## HfSeH2 in Pmn21, +2% uniaxial strain along [100], other dimensions held
PET-OMAD-S (machine-learned potential) results
lowest optical phonon at the zone centre (negative if imaginary): 91.99 cm⁻¹

## YAgOS in R-3m, rhombohedral
DFT (PBEsol) results
lowest optical phonon at the zone centre (negative if imaginary): 77.37 cm⁻¹

## intermetallic ScPt₆Cu in P4/mmm, tetragonal
PET-OMat-S (machine-learned potential) results
lowest optical phonon at the zone centre (negative if imaginary): 74.40 cm⁻¹

## ruthenium diselenide in P4₂/mnm, tetragonal
HSE12s results
lowest optical phonon at the zone centre (negative if imaginary): -56.06 cm⁻¹

## NaK2Br3 in I4/mmm
DFT (PBEsol) results
lowest optical phonon at the zone centre (negative if imaginary): 36.39 cm⁻¹
mean electronic relative permittivity: 2.711
long-wavelength refractive index (mean over directions): 1.647
birefringence (extraordinary less ordinary index): -0.002

## zinc cyanamide in I-42d, tetragonal
r2SCAN meta-GGA results
lowest optical phonon at the zone centre (negative if imaginary): 57.33 cm⁻¹

## GaAsS4 in I-4, on the lattice of InAsS4
r2SCAN meta-GGA results
lowest optical phonon at the zone centre (negative if imaginary): 83.27 cm⁻¹
mean electronic relative permittivity: 5.041
long-wavelength refractive index (mean over directions): 2.245
birefringence (extraordinary less ordinary index): 0.092

## ordered Hf₀.₅Ti₀.₅Te₂ in P2/m, monoclinic
HSE06+D3(BJ) results
lowest optical phonon at the zone centre (negative if imaginary): 71.06 cm⁻¹

## ordered GeS₀.₅Te₀.₅ in I-42d, tetragonal
PET-OMAD-S (machine-learned potential) results
lowest optical phonon at the zone centre (negative if imaginary): -80.57 cm⁻¹

## NaSrAlH6 in F-43m, +4.5% shear strain between [001] and [110]
r²SCAN+D4 results
lowest optical phonon at the zone centre (negative if imaginary): -113.6 cm⁻¹
mean electronic relative permittivity: 3.592
long-wavelength refractive index (mean over directions): 1.895

## SrMgRh₂N₂ (strontium magnesium rhodium nitride) in P4/mmm, tetragonal
PET-OMAD-S (machine-learned potential) results
lowest optical phonon at the zone centre (negative if imaginary): -50.27 cm⁻¹

## intermetallic CoNiAg in I4mm, tetragonal
DFT (PBEsol) results
lowest optical phonon at the zone centre (negative if imaginary): 122.4 cm⁻¹

## Cu2SnSb in R-3m
DFT (PBEsol) results
lowest optical phonon at the zone centre (negative if imaginary): 90.70 cm⁻¹

## TiSnTe₄ (titanium tin telluride) in P3m1, trigonal
HSE06+D3(BJ) results
lowest optical phonon at the zone centre (negative if imaginary): 26.63 cm⁻¹

## VWO5 in Amm2, on the lattice of RuWO5
DFT (PBEsol) results
lowest optical phonon at the zone centre (negative if imaginary): -460.0 cm⁻¹

## LaFeAl₄Ge₂ (lanthanum iron aluminum germanide) in R-3m, rhombohedral
DFT (PBEsol) results
lowest optical phonon at the zone centre (negative if imaginary): 88.77 cm⁻¹

## YNiGe in P4/nmm
MACE-MPA-0 (machine-learned potential) results
lowest optical phonon at the zone centre (negative if imaginary): 80.59 cm⁻¹

## ZrW₃B₄ (zirconium tungsten boride) in Pmm2, orthorhombic
PET-OMAD-S (machine-learned potential) results
lowest optical phonon at the zone centre (negative if imaginary): 110.9 cm⁻¹

## CSi₃ in P-6m2, hexagonal, +2.25% (0001) biaxial strain
DFT (PBEsol) results
lowest optical phonon at the zone centre (negative if imaginary): 76.57 cm⁻¹

## ordered Sn₀.₁Ge₀.₃Si₀.₆ in I-4m2, tetragonal, -2% uniaxial strain parallel to [110]
r2SCAN meta-GGA results
lowest optical phonon at the zone centre (negative if imaginary): 69.00 cm⁻¹

## AgAlS2 in R-3m
r2SCAN meta-GGA results
lowest optical phonon at the zone centre (negative if imaginary): 67.23 cm⁻¹
mean lattice thermal conductivity at 300 K: 9.869 W/(m K)
lattice thermal conductivity across the c axis at 300 K: 9.526 W/(m K)
lattice thermal conductivity along the c axis at 300 K: 10.56 W/(m K)
mean lattice thermal conductivity at 300 K with a single isotope of each element: 9.933 W/(m K)

## CsTlI₂ (cesium thallium iodide) in R3m, rhombohedral
DFT (PBEsol) results
lowest optical phonon at the zone centre (negative if imaginary): 35.31 cm⁻¹
mean electronic relative permittivity: 4.063
long-wavelength refractive index (mean over directions): 2.016
birefringence (extraordinary less ordinary index): -0.041

## AuPbSb (gold lead antimonide) in F-43m, cubic
DFT-LDA results
lowest optical phonon at the zone centre (negative if imaginary): 86.62 cm⁻¹

## BaB2PbO6 in R-3, +3% biaxial strain in the (10-10) plane
r2SCAN meta-GGA results
lowest optical phonon at the zone centre (negative if imaginary): 70.59 cm⁻¹
mean electronic relative permittivity: 3.591
long-wavelength refractive index (mean over directions): 1.895